Calculated properties

## Pr4Th6H6Se15 in P63/m
DD-RSH-CAM results
remark: 4f levels left out
calculated electronic band gap from the dielectric-dependent range-separated hybrid DD-RSH-CAM: 1.73 eV